* Cu3SF2 (space group Imm2): r²SCAN number of 3d electrons per copper atom in filled states 9.7, centroid of the occupied Cu 3d PDOS (EF = 0) -1.93 eV, number of 3p electrons per sulfur atom in filled states 4.8, centroid of the occupied S 3p PDOS (EF = 0) -5.27 eV, number of 2p electrons per fluorine atom in filled states 5.7, centroid of the occupied F 2p PDOS (EF = 0) -5.57 eV
* MnAgAuZn (space group F-43m): r²SCAN number of 3d electrons per zinc atom in filled states 10, centroid of the occupied Zn 3d PDOS (EF = 0) -7.70 eV
* Al2Rh3Sc (space group P-3m1): r²SCAN number of 3d electrons per scandium atom in filled states 1.8, centroid of the occupied Sc 3d PDOS (EF = 0) -3.24 eV, number of 4d electrons per rhodium atom in filled states 8.4, centroid of the occupied Rh 4d PDOS (EF = 0) -3.25 eV, number of 3p electrons per aluminum atom in filled states 2.1, centroid of the occupied Al 3p PDOS (EF = 0) -4.06 eV
* Sc3CBi (space group Pm-3m): r²SCAN number of 3d electrons per scandium atom in filled states 1.9, centroid of the occupied Sc 3d PDOS (EF = 0) -2.52 eV, number of 2p electrons per carbon atom in filled states 3.5, centroid of the occupied C 2p PDOS (EF = 0) -3.13 eV, number of 6s electrons per bismuth atom in filled states 1.6, centroid of the occupied Bi 6s PDOS (EF = 0) -12.21 eV
* IrCo3Y2P4 (space group P-4m2): r²SCAN number of 3p electrons per phosphorus atom in filled states 3.6, centroid of the occupied P 3p PDOS (EF = 0) -5.05 eV
* Zr2V3Rh (space group R-3m): r²SCAN number of 4d electrons per zirconium atom in filled states 3.1, centroid of the occupied Zr 4d PDOS (EF = 0) -1.58 eV, number of 3d electrons per vanadium atom in filled states 3.9, centroid of the occupied V 3d PDOS (EF = 0) -1.33 eV, number of 4d electrons per rhodium atom in filled states 8.2, centroid of the occupied Rh 4d PDOS (EF = 0) -3.46 eV
* Pd12Sc3Sb (space group P4/mmm): r²SCAN number of 3d electrons per scandium atom in filled states 1.7, centroid of the occupied Sc 3d PDOS (EF = 0) -2.59 eV, number of 4d electrons per palladium atom in filled states 9.3, centroid of the occupied Pd 4d PDOS (EF = 0) -2.78 eV, number of 5s electrons per antimony atom in filled states 1.6, centroid of the occupied Sb 5s PDOS (EF = 0) -9.87 eV
* PuPaCa2O8 (space group Cmmm): r²SCAN number of 6d electrons per protactinium atom in filled states 1.6, DOS-weighted average of E − E_VBM over occupied Pa 6d states -2.95 eV, number of 5f electrons per protactinium atom in filled states 1.6, DOS-weighted average of E − E_VBM over occupied Pa 5f states -1.58 eV, number of 6d electrons per plutonium atom in filled states 1.6, DOS-weighted average of E − E_VBM over occupied Pu 6d states -3.67 eV
* Au2ZnO4 (space group I4_1/amd): r²SCAN number of 3d electrons per zinc atom in filled states 9.9, DOS-weighted average of E − E_VBM over occupied Zn 3d states -5.12 eV, number of 5d electrons per gold atom in filled states 8.8, DOS-weighted average of E − E_VBM over occupied Au 5d states -4.12 eV, number of 2p electrons per oxygen atom in filled states 5.0, DOS-weighted average of E − E_VBM over occupied O 2p states -3.61 eV
* Ga3ZnAg (space group Cmcm): r²SCAN number of 4d electrons per silver atom in filled states 9.7, centroid of the occupied Ag 4d PDOS (EF = 0) -5.57 eV, number of 3d electrons per zinc atom in filled states 9.9, centroid of the occupied Zn 3d PDOS (EF = 0) -7.99 eV, number of 4s electrons per gallium atom in filled states 1.3, centroid of the occupied Ga 4s PDOS (EF = 0) -6.23 eV
* Ga2RuZr (space group P2_1/m): r²SCAN number of 4p electrons per gallium atom in filled states 2.2, centroid of the occupied Ga 4p PDOS (EF = 0) -3.49 eV
* Au4Y3Ca (space group R-3m): r²SCAN number of 4d electrons per yttrium atom in filled states 2.2, centroid of the occupied Y 4d PDOS (EF = 0) -2.55 eV, number of 5d electrons per gold atom in filled states 9.6, centroid of the occupied Au 5d PDOS (EF = 0) -4.96 eV
* IrNi2Ta (space group P4/mmm): r²SCAN number of 5d electrons per tantalum atom in filled states 4.0, centroid of the occupied Ta 5d PDOS (EF = 0) -4.22 eV, number of 3d electrons per nickel atom in filled states 8.8, centroid of the occupied Ni 3d PDOS (EF = 0) -2.58 eV, number of 5d electrons per iridium atom in filled states 8.0, centroid of the occupied Ir 5d PDOS (EF = 0) -4.10 eV
* Np2BiTl3S6 (space group C2/m): r²SCAN+rVV10 number of 6s electrons per thallium atom in filled states 1.9, DOS-weighted average of E − E_VBM over occupied Tl 6s states -5.28 eV, number of 6p electrons per thallium atom in filled states 0.9, number of 6s electrons per bismuth atom in filled states 2.0, DOS-weighted average of E − E_VBM over occupied Bi 6s states -11.02 eV, number of 6p electrons per bismuth atom in filled states 2.1
* CaSn2Bi2 (space group R-3m): r²SCAN+rVV10 number of 5s electrons per tin atom in filled states 1.7, centroid of the occupied Sn 5s PDOS (EF = 0) -7.11 eV, number of 5p electrons per tin atom in filled states 2.3, number of 6s electrons per bismuth atom in filled states 1.8, centroid of the occupied Bi 6s PDOS (EF = 0) -11.49 eV, number of 6p electrons per bismuth atom in filled states 3.9
* PdCuBi2O6 (space group P2_1/c): r²SCAN+U number of 4d electrons per palladium atom in filled states 7.9, DOS-weighted average of E − E_VBM over occupied Pd 4d states -3.96 eV, number of 2p electrons per oxygen atom in filled states 5.0, DOS-weighted average of E − E_VBM over occupied O 2p states -3.23 eV
* C24H40CoN2Si2 (space group P-1): r²SCAN+rVV10 number of 2p electrons per nitrogen atom in filled states 3.1, DOS-weighted average of E − E_VBM over occupied N 2p states -5.82 eV, number of 1s electrons per hydrogen atom in filled states 0.6, DOS-weighted average of E − E_VBM over occupied H 1s states -6.83 eV, number of 3d electrons per cobalt atom in filled states 7.6, DOS-weighted average of E − E_VBM over occupied Co 3d states -2.31 eV
* NiCuSb4 (space group P21/c): r²SCAN number of 3d electrons per nickel atom in filled states 8.9, centroid of the occupied Ni 3d PDOS (EF = 0) -2.39 eV, number of 3d electrons per copper atom in filled states 9.7, centroid of the occupied Cu 3d PDOS (EF = 0) -3.73 eV, number of 5s electrons per antimony atom in filled states 1.8, centroid of the occupied Sb 5s PDOS (EF = 0) -9.30 eV
* V2Cu3Sb4 (space group P63/mmc): r²SCAN number of 5p electrons per antimony atom in filled states 3.6, centroid of the occupied Sb 5p PDOS (EF = 0) -3.70 eV
* Sn2InAuBa (space group I4mm): r²SCAN number of 5p electrons per barium atom in filled states 6.0, centroid of the occupied Ba 5p PDOS (EF = 0) -14.09 eV, number of 5d electrons per gold atom in filled states 9.6, centroid of the occupied Au 5d PDOS (EF = 0) -4.99 eV, number of 5s electrons per indium atom in filled states 1.3, centroid of the occupied In 5s PDOS (EF = 0) -5.60 eV
* Sc2ZrMoO8 (space group Cmmm): r²SCAN number of 3d electrons per scandium atom in filled states 1.1, DOS-weighted average of E − E_VBM over occupied Sc 3d states -2.77 eV, number of 4d electrons per zirconium atom in filled states 1.7, DOS-weighted average of E − E_VBM over occupied Zr 4d states -3.40 eV, number of 4d electrons per molybdenum atom in filled states 3.3, DOS-weighted average of E − E_VBM over occupied Mo 4d states -4.69 eV
* Zr3Si (space group P4_2/n): r²SCAN number of 4d electrons per zirconium atom in filled states 3.1, centroid of the occupied Zr 4d PDOS (EF = 0) -1.41 eV, number of 3p electrons per silicon atom in filled states 3.1, centroid of the occupied Si 3p PDOS (EF = 0) -2.66 eV
* C10H15N3O5 (space group P2_1): r²SCAN+rVV10 number of 2p electrons per carbon atom in filled states 2.5, DOS-weighted average of E − E_VBM over occupied C 2p states -5.52 eV, number of 1s electrons per hydrogen atom in filled states 0.6, DOS-weighted average of E − E_VBM over occupied H 1s states -5.73 eV, number of 2p electrons per oxygen atom in filled states 4.7, DOS-weighted average of E − E_VBM over occupied O 2p states -3.54 eV
* Zn3La2Ge6 (space group Cmcm): r²SCAN number of 5d electrons per lanthanum atom in filled states 2.3, centroid of the occupied La 5d PDOS (EF = 0) -3.14 eV, number of 4f electrons per lanthanum atom in filled states 0.2, centroid of the occupied La 4f PDOS (EF = 0) -1.77 eV, number of 3d electrons per zinc atom in filled states 9.9, centroid of the occupied Zn 3d PDOS (EF = 0) -7.93 eV